At the r2SCAN+rVV10 and HSE06 level, EuPSe₃ (P2₁/c, No. 14) shows an electronic permittivity of 6.26, an ionic permittivity of 3.04, a refractive index of 2.50, a birefringence of 0.043, a reflectance below the gap of 0.184 and an electronic polarisability of 19.6 Å³ per formula unit.

According to DFT (r2SCAN), IrPtZn₄Si₂ (iridium platinum zinc silicide) (P6̄m2, No. 187) has a bulk modulus of 158 GPa.

According to vdW-DF3-opt1, La₂ScInN₄ (lanthanum scandium indium nitride) (P4/mmm, No. 123) has a volume of 15.6 Å³ per atom.

According to r2SCAN+rVV10, CdCu₂GeSTe₃ (Cm, No. 8) has an elastic constant (C11) of 96.4 GPa, an elastic constant (C12) of 31.4 GPa, an elastic constant (C13) of 50.3 GPa, an elastic constant (C22) of 100 GPa, an elastic constant (C23) of 48.8 GPa and an elastic constant (C33) of 76.3 GPa.

At the DFT-PBEsol level, RaMg2TeS2 (Immm) (on the lattice of RaMg2SeS2) (remark: doubtful) shows a static dielectric constant of 14.8.

According to DFT (r2SCAN), DyFMoO₄ (P2₁/c, No. 14) has a rms displacement at 298 K (Dy, a) of 0.074 Å, a rms displacement at 298 K (Dy, b) of 0.078 Å, a rms displacement at 298 K (Dy, c) of 0.068 Å, a rms displacement at 298 K (Mo, a) of 0.078 Å, a rms displacement at 298 K (Mo, b) of 0.069 Å and a rms displacement at 298 K (Mo, c) of 0.075 Å.

According to DFT (r2SCAN), Y2Pt4GaAl3 (P-4m2) has an electrons per atom (filled shells, Y 4d) of 1.9, a band centre from the Fermi level (filled shells, Y 4d) of -2.66 eV, an electrons per atom (filled shells, Pt 5d) of 9.0, a band centre from the Fermi level (filled shells, Pt 5d) of -4.00 eV, an electrons per atom (filled shells, Ga 4s) of 1.1 and a band centre from the Fermi level (filled shells, Ga 4s) of -7.11 eV.

According to r2SCAN+U+rVV10, Tl₆Mn₃Br₁₄ (thallium manganese bromide) (P1, No. 1) has a magnetisation of 0.080 T.